DFT results

Calculations on Al4Zn5 [I4/mmm] with r2SCAN yield an interband ε2 at 3 eV of 9.9 and an interband ε2 at 5 eV of 1.5.

With r2SCAN+U+rVV10, we obtain for Mn3BrCl7 [P3m1] an average partial charge on manganese by Bader partitioning of 1.54 e, an average partial charge on bromine by Bader partitioning of -0.58 e and an average partial charge on chlorine by Bader partitioning of -0.57 e.

Calculations on PbZnAuCuSe4 [I-4] with LDA yield a calculated band-gap energy of 0.00 eV.

Calculations on TaFeNi2O6 [R3] with r2SCAN+U and HSE06 yield a max. longitudinal piezo coefficient e of 1.74 C/m², a max. longitudinal piezo coefficient d of 9.9 pC/N, a largest shear piezoelectric modulus d of 20.3 pC/N, a hydrostatic piezoelectric strain coefficient (magnitude) of 2.7 pC/N, a piezoelectric voltage constant g33 maximized over crystal orientation of 52.1 mV m/N and a largest squared thickness coupling factor of 5.6 %.